Task: estimate the SevenNet-l3i5 (machine-learned potential) result for Au4CoCuSn2 (space group I4mm, #107).
Answer: unit cell volume (Z = 2) 288.1 Å³ and volume per atom 18.01 Å³

Q: What does HSE give for HfO8TiZr2 (space group Imm2, #44)?
A: The volume of the unit cell is 289.0 Å³, the number of formula units Z is 2 and the volume per atom is 12.04 Å³.

Q: What does r²SCAN give for CdCu2Ga2Te5 (space group C2, #5)?
A: The cell volume is 575.8 Å³ and the number of atoms in the cell is 20.

Task: estimate the rev-vdW-DF2 result for ZrVSe4 (space group P2/m).
Answer: unit cell volume 133.5 Å³, number of atoms in the cell 6 and volume per atom 22.25 Å³